SiTe3 (P41) was studied in r2SCAN+rVV10, where its unit cell volume (Z = 4) equals 528.3 Å³.
Al2BiO8Sb (Immm) was studied in DFT-r2SCAN, where its unit-cell volume equals 255.8 Å³ and its number of atoms in the cell equals 24.
InOSr3 (Pm-3m) was studied in AM05, where its unit cell volume (Z = 1) equals 138.6 Å³ and its volume per atom equals 27.71 Å³.
Within DFT-r2SCAN, La2Zn7Ga (P-4m2) is found to have a unit cell volume (10 atoms) of 194.0 Å³.
Within MACE-MPA-0 (machine-learned potential), Bi2O6PbSn (R-3) is found to have a unit cell volume (hexagonal axes) of 512.3 Å³ and a number of formula units Z of 3.
Within r2SCAN+U, BaCrF5 (C2/c) is found to have a unit cell volume of 489.2 Å³, a number of atoms in the cell of 28 and a volume per atom of 17.47 Å³.
Within MACE-MPA-0 (machine-learned potential), gallium bismuthide (Pm-3m) is found to have a conventional cell volume of 51.12 Å³, a number of atoms in the cell of 2 and a volume per atom of 25.56 Å³.
Within DFT-r2SCAN, MoBe2 (Fd-3m) is found to have a unit-cell volume of 248.6 Å³ and a number of atoms in the cell of 24.
Within DFT-PBE, AsGa2N3Sb2 (Cm) is found to have a unit-cell volume (Z = 2) of 321.7 Å³.
La2NiO4 (I4/mmm) was studied in PET-OMat-S (machine-learned potential), where its volume of the unit cell (Z = 2) equals 191.9 Å³ and its volume per atom equals 13.71 Å³.
Within r2SCAN+SOC, CuIn3La (I4mm) is found to have a conventional cell volume of 239.0 Å³, a number of formula units Z of 2 and a volume per atom of 23.90 Å³.
Within r2SCAN+rVV10, 1T-titanium disulfide is found to have a unit cell volume of 57.84 Å³, a number of atoms in the cell of 3 and a volume per atom of 19.28 Å³.
Within DFT-r2SCAN, zinc blende germanium carbide is found to have a cell volume V (Z = 4) of 96.62 Å³ and a volume per atom of 12.08 Å³.
As2Ga3Sb (P3m1) was studied in DFT (LDA), where its unit cell volume (Z = 1) equals 144.0 Å³ and its volume per atom equals 24.00 Å³.
AlHf2 (Cmcm) was studied in DFT-PBEsol, where its unit cell volume (12 atoms) equals 233.5 Å³.
BePd3Pt3Te2 (P-62m) was studied in DFT-r2SCAN, where its unit-cell volume equals 149.0 Å³ and its number of atoms in the cell equals 9.
NaBeAs (P-6m2) was studied in DFT-r2SCAN, where its unit-cell volume (Z = 1) equals 56.87 Å³.
Within DFT-PBE, Si2Sn (I-4m2) is found to have a unit-cell volume of 303.7 Å³ and a number of formula units Z of 4.
Within DFT-r2SCAN, Hf3BC2 (R-3m) is found to have a unit cell volume (hexagonal axes, Z = 6) of 461.5 Å³.
Mo4N7V2 (P63mc) was studied in DFT-r2SCAN, where its unit cell volume equals 244.1 Å³, its number of formula units Z equals 2 and its volume per atom equals 9.390 Å³.
Within DFT-r2SCAN, SrIrSi (I41md) is found to have a volume of the unit cell of 264.7 Å³, a number of formula units Z of 4 and a volume per atom of 22.06 Å³.
Ge8PdY4 (Pmm2) was studied in DFT-r2SCAN, where its unit cell volume (Z = 1) equals 270.8 Å³.
AlGa3N4 (Cm) was studied in DFT-PBEsol, where its cell volume equals 178.2 Å³ and its number of formula units Z equals 2.
chalcopyrite copper aluminum disulfide was studied in BEEF-vdW, where its unit-cell volume (Z = 4) equals 305.3 Å³.